First-principles data

Formula & Space group & Method & Result \\
\hline
RbTlHg₂Sb₂ & No. 164 & r2SCAN & conventional cell volume (6 atoms) 209.1 Å³ \\
TiGeSi & No. 3 & PET-OMat-S (machine-learned potential) & conventional cell volume (12 atoms) 181.9 Å³ \\
BiRuS & Pc & r2SCAN & conventional cell volume (12 atoms) 236.6 Å³; volume per atom 19.72 Å³ \\
CaHf₃N₄ & No. 221 & r2SCAN+rVV10 & conventional cell volume (8 atoms) 95.12 Å³; volume per atom 11.89 Å³ \\
bcc Ar & No. 229 & HSE06+D3 & conventional cell volume 86.03 Å³; number of atoms in the cell 2 \\
Mn₂AlHfSiN₅ & No. 4 & r2SCAN & conventional cell volume 236.2 Å³; number of atoms in the cell 20 \\
WB₂S₄ & No. 187 & HSE06+D3 & conventional cell volume 102.8 Å³; number of formula units Z 1 \\
KLiMoO₄ & No. 9 & r2SCAN & conventional cell volume (28 atoms) 472.6 Å³ \\
CoGa2O4 & Imma & r2SCAN+U+rVV10 & conventional cell volume (Z = 4) 285.3 Å³ \\
Bi₂BAlO₆ & No. 123 & PBE & conventional cell volume 101.8 Å³; number of atoms in the cell 10; volume per atom 10.18 Å³ \\
CuRh & No. 123 & PBE & conventional cell volume 26.63 Å³; number of atoms in the cell 2 \\
In₅Ga₂As₇ & No. 160 & r2SCAN & conventional cell volume (hexagonal axes) 1128 Å³; number of formula units Z 3; volume per atom 26.87 Å³ \\
Sr₂IrSbN & No. 123 & r2SCAN+rVV10 & conventional cell volume (5 atoms) 120.6 Å³ \\
Sn₂SSe & No. 166 & PBEsol & conventional cell volume (hexagonal axes) 299.9 Å³; number of atoms in the cell 12; volume per atom 24.99 Å³ \\
H₂ScBr₅ & No. 1 & HSE06+D3(BJ) & conventional cell volume (Z = 1) 199.2 Å³; volume per atom 24.90 Å³ \\
Dy₁₀TiSi₉O₃₄ & No. 8 & r2SCAN & conventional cell volume 1440 Å³; number of atoms in the cell 108; volume per atom 13.33 Å³ \\